{"compound": "RhZr4Ge", "space_group": "No. 97", "method": "DFT-r2SCAN", "field gradient Vzz (Zr) [×10²¹ V/m²]": 6.08, "field gradient's asymmetry (Zr)": 0.64, "quadrupole coupling size (Zr) [MHz]": 25.9, "highest NQR line (Zr) [MHz]": 7.27, "field gradient Vzz (Rh) [×10²¹ V/m²]": -5.94, "field gradient's asymmetry (Rh)": 0.00}
{"compound": "GaZrHf2N", "space_group": "No. 63", "method": "DFT-r2SCAN", "field gradient Vzz (N) [×10²¹ V/m²]": 0.82, "field gradient's asymmetry (N)": 0.81, "quadrupole coupling size (N) [MHz]": 0.405, "highest NQR line (N) [MHz]": 0.386}
{"compound": "AuPt3La2As4", "space_group": "No. 115", "method": "DFT-r2SCAN", "field gradient Vzz (La) [×10²¹ V/m²]": -3.47, "field gradient's asymmetry (La)": 0.59, "quadrupole coupling size (La) [MHz]": 17.3, "highest NQR line (La) [MHz]": 3.57}
{"compound": "C28H22N4O2", "space_group": "No. 2", "method": "r²SCAN+rVV10", "field gradient Vzz (O) [×10²¹ V/m²]": -15.1, "field gradient's asymmetry (O)": 0.26, "quadrupole coupling size (O) [MHz]": 9.36, "highest NQR line (O) [MHz]": 2.77}
{"compound": "SnCdMgO4", "space_group": "No. 74", "method": "DFT-r2SCAN", "field gradient Vzz (Mg) [×10²¹ V/m²]": 1.30, "field gradient's asymmetry (Mg)": 0.75, "quadrupole coupling size (Mg) [MHz]": 6.25, "highest NQR line (Mg) [MHz]": 1.72, "field gradient Vzz (Cd) [×10²¹ V/m²]": -3.42, "field gradient's asymmetry (Cd)": 0.95}
{"compound": "GdPdCd", "space_group": "P-62m", "method": "DFT-r2SCAN", "field gradient Vzz (Gd) [×10²¹ V/m²]": 1.93, "field gradient's asymmetry (Gd)": 0.80, "quadrupole coupling size (Gd) [MHz]": 59.2, "highest NQR line (Gd) [MHz]": 32.6, "field gradient Vzz (Cd) [×10²¹ V/m²]": -1.66, "field gradient's asymmetry (Cd)": 0.40}
{"compound": "Zn5AuPd2", "space_group": "No. 139", "method": "DFT-r2SCAN", "field gradient Vzz (Pd) [×10²¹ V/m²]": 6.23, "field gradient's asymmetry (Pd)": 0.00, "quadrupole coupling size (Pd) [MHz]": 99.5, "highest NQR line (Pd) [MHz]": 29.8}
{"compound": "MnNb4S8", "space_group": "P63/mmc", "method": "DFT-r2SCAN", "field gradient Vzz (Mn) [×10²¹ V/m²]": -2.23, "field gradient's asymmetry (Mn)": 0.00, "quadrupole coupling size (Mn) [MHz]": 17.8, "highest NQR line (Mn) [MHz]": 5.33}
{"compound": "Rh3Sr2Sb4", "space_group": "No. 69", "method": "DFT-r2SCAN", "field gradient Vzz (Sr) [×10²¹ V/m²]": 4.56, "field gradient's asymmetry (Sr)": 0.04, "quadrupole coupling size (Sr) [MHz]": 33.6, "highest NQR line (Sr) [MHz]": 5.61, "field gradient Vzz (Sb) [×10²¹ V/m²]": -22.4, "field gradient's asymmetry (Sb)": 0.20}
{"compound": "Rh6NaSi4", "space_group": "No. 187", "method": "DFT-r2SCAN", "field gradient Vzz (Na) [×10²¹ V/m²]": -0.39, "field gradient's asymmetry (Na)": 0.00, "quadrupole coupling size (Na) [MHz]": 0.987, "highest NQR line (Na) [MHz]": 0.493}
{"compound": "AuCuSr6", "space_group": "No. 163", "method": "DFT-r2SCAN", "field gradient Vzz (Sr) [×10²¹ V/m²]": -4.67, "field gradient's asymmetry (Sr)": 0.34, "quadrupole coupling size (Sr) [MHz]": 34.4, "highest NQR line (Sr) [MHz]": 5.68, "field gradient Vzz (Cu) [×10²¹ V/m²]": 0.36, "field gradient's asymmetry (Cu)": 0.00}
{"compound": "Al2RaSi2O8", "space_group": "No. 147", "method": "DFT-r2SCAN", "field gradient Vzz (Si) [×10²¹ V/m²]": -0.88, "field gradient's asymmetry (Si)": 0.00}
{"compound": "RhScSb2", "space_group": "No. 164", "method": "DFT-r2SCAN", "field gradient Vzz (Sc) [×10²¹ V/m²]": -4.03, "field gradient's asymmetry (Sc)": 0.00, "quadrupole coupling size (Sc) [MHz]": 21.5, "highest NQR line (Sc) [MHz]": 4.60, "field gradient Vzz (Rh) [×10²¹ V/m²]": 1.57, "field gradient's asymmetry (Rh)": 0.00}
{"compound": "In3Zn2La2", "space_group": "No. 63", "method": "DFT-r2SCAN", "field gradient Vzz (Zn) [×10²¹ V/m²]": -2.80, "field gradient's asymmetry (Zn)": 0.51, "quadrupole coupling size (Zn) [MHz]": 8.27, "highest NQR line (Zn) [MHz]": 2.37}
{"compound": "IrBaO2", "space_group": "No. 63", "method": "DFT-r2SCAN", "field gradient Vzz (Ba) [×10²¹ V/m²]": -14.2, "field gradient's asymmetry (Ba)": 0.92, "quadrupole coupling size (Ba) [MHz]": 81.3, "highest NQR line (Ba) [MHz]": 46.0, "field gradient Vzz (O) [×10²¹ V/m²]": -8.60, "field gradient's asymmetry (O)": 0.22}
{"compound": "Tl2HgSn3Br8", "space_group": "R3m", "method": "r²SCAN+rVV10", "field gradient Vzz (Sn) [×10²¹ V/m²]": -4.17, "field gradient's asymmetry (Sn)": 0.79}